Within r2SCAN meta-GGA, Mg4Ag3 [R-3] is found to have an EFG V_zz (Ag) of 0.57 ×10²¹ V/m² and a quadrupole asymmetry parameter for silver of 0.89. Ca2 Mo1 O6 Ti1 [P2_1/c, no. 14] was studied in r2SCAN+U, where its EFG V_zz (Ca) equals -2.00 ×10²¹ V/m², its quadrupole asymmetry parameter for calcium equals 0.23, its absolute value of eQV_zz/h at the calcium nucleus equals 1.97 MHz, its highest NQR transition frequency for Ca equals 0.420 MHz, its EFG V_zz (Ti) equals -3.14 ×10²¹ V/m² and its quadrupole asymmetry parameter for titanium equals 0.41. Al2 La1 [P6_3/mmc, no. 194] was studied in r2SCAN meta-GGA, where its EFG V_zz (La) equals 3.27 ×10²¹ V/m², its quadrupole asymmetry parameter for lanthanum equals 0.00, its absolute value of eQV_zz/h at the lanthanum nucleus equals 16.3 MHz and its highest NQR transition frequency for La equals 3.49 MHz. Within r2SCAN+U, Mg1 Mn1 O6 Ta1 [P4_2nm, no. 102] is found to have an EFG V_zz (Mg) of -0.96 ×10²¹ V/m², a quadrupole asymmetry parameter for magnesium of 0.77, an absolute value of eQV_zz/h at the magnesium nucleus of 4.61 MHz, a highest NQR transition frequency for Mg of 1.27 MHz, an EFG V_zz (Mn) of -1.40 ×10²¹ V/m² and a quadrupole asymmetry parameter for manganese of 0.77. Within r2SCAN meta-GGA, Au1 Ti2 Zr1 [P4_2/mmc, no. 131] is found to have an EFG V_zz (Zr) of 18.0 ×10²¹ V/m², a quadrupole asymmetry parameter for zirconium of 0.00, an absolute value of eQV_zz/h at the zirconium nucleus of 76.6 MHz, a highest NQR transition frequency for Zr of 23.0 MHz, an EFG V_zz (Ti) of 1.43 ×10²¹ V/m² and a quadrupole asymmetry parameter for titanium of 0.48. Within r2SCAN+U, Al1 Ni1 O4 Sc1 [Imma, no. 74] is found to have an EFG V_zz (Ni) of 0.40 ×10²¹ V/m², a quadrupole asymmetry parameter for nickel of 0.53, an absolute value of eQV_zz/h at the nickel nucleus of 1.57 MHz, a highest NQR transition frequency for Ni of 0.822 MHz, an EFG V_zz (Sc) of 1.58 ×10²¹ V/m² and a quadrupole asymmetry parameter for scandium of 0.80. Chevrel-phase YMo6S8 was studied in r2SCAN meta-GGA, where its EFG V_zz (Y) equals -10.7 ×10²¹ V/m², its quadrupole asymmetry parameter for yttrium equals 0.00, its EFG V_zz (Mo) equals 3.64 ×10²¹ V/m², its quadrupole asymmetry parameter for molybdenum equals 0.78, its absolute value of eQV_zz/h at the molybdenum nucleus equals 1.94 MHz and its highest NQR transition frequency for Mo equals 0.531 MHz. Al3 Ga2 Hf3 Ni1 [P-62m, no. 189] was studied in r2SCAN meta-GGA, where its EFG V_zz (Al) equals -0.88 ×10²¹ V/m², its quadrupole asymmetry parameter for aluminum equals 0.55, its absolute value of eQV_zz/h at the aluminum nucleus equals 3.12 MHz and its highest NQR transition frequency for Al equals 0.889 MHz. Within r2SCAN+rVV10, NaTl3Np3S8 [R-3m] is found to have an EFG V_zz (Na) of 0.39 ×10²¹ V/m², a quadrupole asymmetry parameter for sodium of 0.03, an absolute value of eQV_zz/h at the sodium nucleus of 0.973 MHz, a highest NQR transition frequency for Na of 0.487 MHz, an EFG V_zz (Tl) of -5.73 ×10²¹ V/m² and a quadrupole asymmetry parameter for thallium of 0.30. Ac1 K1 Se4 Si1 [P2_1/m, no. 11] was studied in r2SCAN+rVV10, where its EFG V_zz (Si) equals 1.02 ×10²¹ V/m² and its quadrupole asymmetry parameter for silicon equals 0.97. Within r2SCAN meta-GGA, Co1 Cr5 V6 [Immm, no. 71] is found to have an EFG V_zz (Co) of 0.75 ×10²¹ V/m², a quadrupole asymmetry parameter for cobalt of 0.14, an absolute value of eQV_zz/h at the cobalt nucleus of 7.58 MHz and a highest NQR transition frequency for Co of 1.62 MHz. Within r2SCAN meta-GGA, Ag1 As2 Sm1 [Pnma, no. 62] is found to have an EFG V_zz (Ag) of 0.13 ×10²¹ V/m² and a quadrupole asymmetry parameter for silver of 0.42. Bi1 Cr1 Ge1 O6 [P4_2nm, no. 102] was studied in r2SCAN+U, where its EFG V_zz (Bi) equals -12.8 ×10²¹ V/m², its quadrupole asymmetry parameter for bismuth equals 0.80, its absolute value of eQV_zz/h at the bismuth nucleus equals 131 MHz, its highest NQR transition frequency for Bi equals 20.6 MHz, its EFG V_zz (Cr) equals 0.99 ×10²¹ V/m² and its quadrupole asymmetry parameter for chromium equals 0.10. Y3SbSe6 [Cmc21] was studied in r2SCAN+rVV10, where its EFG V_zz (Sb) equals -3.79 ×10²¹ V/m², its quadrupole asymmetry parameter for antimony equals 0.54, its absolute value of eQV_zz/h at the antimony nucleus equals 49.8 MHz and its highest NQR transition frequency for Sb equals 14.2 MHz. Within r2SCAN meta-GGA, Mg3PtIn3 [P63/mmc] is found to have an EFG V_zz (Mg) of 1.91 ×10²¹ V/m², a quadrupole asymmetry parameter for magnesium of 0.40, an absolute value of eQV_zz/h at the magnesium nucleus of 9.21 MHz, a highest NQR transition frequency for Mg of 2.68 MHz and an EFG V_zz (In) of 3.31 ×10²¹ V/m². F3 H2 Li1 [Pnma, no. 62] was studied in r2SCAN+rVV10, where its EFG V_zz (Li) equals -0.029 ×10²¹ V/m², its quadrupole asymmetry parameter for lithium equals 0.83, its absolute value of eQV_zz/h at the lithium nucleus equals 0.028 MHz and its highest NQR transition frequency for Li equals 0.016 MHz. Within r2SCAN meta-GGA, P2 Ti1 W1 [P-3m1, no. 164] is found to have an EFG V_zz (Ti) of -0.60 ×10²¹ V/m², a quadrupole asymmetry parameter for titanium of 0.00, an absolute value of eQV_zz/h at the titanium nucleus of 3.59 MHz, a highest NQR transition frequency for Ti of 0.770 MHz, an EFG V_zz (W) of -16.6 ×10²¹ V/m² and a quadrupole asymmetry parameter for tungsten of 0.00. Rb2TlAsF6 [R3] was studied in r2SCAN meta-GGA, where its EFG V_zz (Tl) equals -10.8 ×10²¹ V/m², its quadrupole asymmetry parameter for thallium equals 0.00, its EFG V_zz (As) equals -20.6 ×10²¹ V/m², its quadrupole asymmetry parameter for arsenic equals 0.00, its absolute value of eQV_zz/h at the arsenic nucleus equals 155 MHz and its highest NQR transition frequency for As equals 77.5 MHz. Within r2SCAN meta-GGA, Mg5ZrIr6 [Cmmm] is found to have an EFG V_zz (Zr) of -0.36 ×10²¹ V/m², a quadrupole asymmetry parameter for zirconium of 0.78, an absolute value of eQV_zz/h at the zirconium nucleus of 1.55 MHz and a highest NQR transition frequency for Zr of 0.424 MHz. Within r2SCAN+rVV10, C11H15ClN4O2 [P-1] is found to have an EFG V_zz (Cl) of 35.8 ×10²¹ V/m², a quadrupole asymmetry parameter for chlorine of 0.30, an absolute value of eQV_zz/h at the chlorine nucleus of 70.7 MHz and a highest NQR transition frequency for Cl of 35.9 MHz. Within r2SCAN meta-GGA, Ca7 N2 Sn3 [Cmmm, no. 65] is found to have an EFG V_zz (N) of 0.99 ×10²¹ V/m², a quadrupole asymmetry parameter for nitrogen of 0.66, an absolute value of eQV_zz/h at the nitrogen nucleus of 0.490 MHz and a highest NQR transition frequency for N of 0.449 MHz. Within r2SCAN meta-GGA, Ra2AmNbO6 [Fm-3m] is found to have an EFG V_zz (O) of -0.94 ×10²¹ V/m², a quadrupole asymmetry parameter for oxygen of 0.64, an absolute value of eQV_zz/h at the oxygen nucleus of 0.584 MHz and a highest NQR transition frequency for O of 0.164 MHz. Within r2SCAN meta-GGA, Cu1 Ga5 Ir1 La1 [Imm2, no. 44] is found to have an EFG V_zz (La) of 10.3 ×10²¹ V/m², a quadrupole asymmetry parameter for lanthanum of 0.20, an absolute value of eQV_zz/h at the lanthanum nucleus of 51.2 MHz, a highest NQR transition frequency for La of 10.9 MHz, an EFG V_zz (Cu) of 1.35 ×10²¹ V/m² and a quadrupole asymmetry parameter for copper of 0.90. CaMgP [I4/mmm] was studied in r2SCAN meta-GGA, where its EFG V_zz (Ca) equals -0.15 ×10²¹ V/m², its quadrupole asymmetry parameter for calcium equals 0.00, its absolute value of eQV_zz/h at the calcium nucleus equals 0.144 MHz, its highest NQR transition frequency for Ca equals 0.031 MHz, its EFG V_zz (Mg) equals -0.98 ×10²¹ V/m² and its quadrupole asymmetry parameter for magnesium equals 0.21. Cr1 O3 Y1 [C2/c, no. 15] was studied in r2SCAN+U, where its EFG V_zz (Y) equals -8.46 ×10²¹ V/m² and its quadrupole asymmetry parameter for yttrium equals 0.87. Pd1 Ti4 Zn5 [P4/mmm, no. 123] was studied in r2SCAN meta-GGA, where its EFG V_zz (Pd) equals -1.28 ×10²¹ V/m², its quadrupole asymmetry parameter for palladium equals 0.00, its absolute value of eQV_zz/h at the palladium nucleus equals 20.5 MHz and its highest NQR transition frequency for Pd equals 6.14 MHz. Within r2SCAN meta-GGA, Pd2 Sb1 Sn4 [R-3m, no. 166] is found to have an EFG V_zz (Pd) of 1.82 ×10²¹ V/m², a quadrupole asymmetry parameter for palladium of 0.00, an absolute value of eQV_zz/h at the palladium nucleus of 29.0 MHz, a highest NQR transition frequency for Pd of 8.71 MHz, an EFG V_zz (Sb) of 13.1 ×10²¹ V/m² and a quadrupole asymmetry parameter for antimony of 0.00. Within r2SCAN meta-GGA, Ca3 Ga2 Si2 [Immm, no. 71] is found to have an EFG V_zz (Ga) of 3.36 ×10²¹ V/m², a quadrupole asymmetry parameter for gallium of 0.68, an absolute value of eQV_zz/h at the gallium nucleus of 13.9 MHz, a highest NQR transition frequency for Ga of 7.48 MHz, an EFG V_zz (Si) of -1.09 ×10²¹ V/m² and a quadrupole asymmetry parameter for silicon of 0.85. Cl1 Li7 N2 [R-3m, no. 166] was studied in r2SCAN meta-GGA, where its EFG V_zz (N) equals 0.76 ×10²¹ V/m², its quadrupole asymmetry parameter for nitrogen equals 0.00, its absolute value of eQV_zz/h at the nitrogen nucleus equals 0.377 MHz, its highest NQR transition frequency for N equals 0.283 MHz, its EFG V_zz (Cl) equals 0.88 ×10²¹ V/m² and its quadrupole asymmetry parameter for chlorine equals 0.00. Within r2SCAN meta-GGA, cubic perovskite NaMgF3 is found to have an EFG V_zz (Na) of 0.00 ×10²¹ V/m², an EFG V_zz (Mg) of 0.00 ×10²¹ V/m², an EFG V_zz (F) of 2.91 ×10²¹ V/m² and a quadrupole asymmetry parameter for fluorine of 0.00. Within r2SCAN meta-GGA, Ru5 Ta1 [P-62m, no. 189] is found to have an EFG V_zz (Ta) of -2.46 ×10²¹ V/m², a quadrupole asymmetry parameter for tantalum of 0.00, an absolute value of eQV_zz/h at the tantalum nucleus of 189 MHz and a highest NQR transition frequency for Ta of 40.5 MHz. Ca2 Mg1 Pd2 [P4/mbm, no. 127] was studied in r2SCAN meta-GGA, where its EFG V_zz (Ca) equals -2.05 ×10²¹ V/m², its quadrupole asymmetry parameter for calcium equals 0.80, its absolute value of eQV_zz/h at the calcium nucleus equals 2.02 MHz, its highest NQR transition frequency for Ca equals 0.403 MHz, its EFG V_zz (Mg) equals 1.71 ×10²¹ V/m² and its quadrupole asymmetry parameter for magnesium equals 0.00.